Q: What does r2SCAN with HSE06 band edges give for Mg on Sm's site in RbSmO2 (R-3m) (in the growth that favours it most) (remark: further charges may be stable)?
A: The formation energy with Fermi level at valence band top (charge +2) is 0.51 eV, the formation energy with Fermi level at valence band top (charge +1) is 1.32 eV, the formation energy with Fermi level at valence band top (charge 0) is 1.98 eV and the formation energy with Fermi level at valence band top (charge -1) is 3.25 eV.

Task: estimate the r2SCAN meta-GGA result for orthorhombic Hg₄PbS₂Se₃ (Imm2, No. 44).
Answer: computed band gap 0.3 eV

Task: estimate the r2SCAN+rVV10 result for NbC(100) on top of MgF₂(100).
Answer: shortest distance across 2.28 Å and interface dipole -0.50 eV

Q: What does r2SCAN+rVV10 give for C4H12CaO10 (P-1)?
A: The field gradient Vzz (Ca) is 1.02 ×10²¹ V/m², the field gradient's asymmetry (Ca) is 0.79, the quadrupole coupling size (Ca) is 1.01 MHz and the highest NQR line (Ca) is 0.202 MHz.

Q: What does HSE06 hybrid DFT give for CsH2SI (Pmma)?
A: The computed band gap is 4.7 eV.

Q: What does HSE06 hybrid DFT give for Tb2SnSe4 (P2/m) (remark: 4f levels left out)?
A: The computed band gap is 1.5 eV.

Task: estimate the r2SCAN+rVV10 result for rhombohedral Pb₃AsO₄Br₃ (R3m, No. 160).
Answer: nearest neighbours (As–O) 1.68 Å, nearest neighbours (Pb–O) 2.33 Å and nearest neighbours (Pb–Br) 3.07 Å

Task: estimate the r2SCAN+rVV10 result for monoclinic Nb₂TaTe₆ (Cm, No. 8).
Answer: mean Bader basin volume (Ta) 15.6 Å³, mean Bader basin volume (Nb) 15.7 Å³ and mean Bader basin volume (Te) 32.2 Å³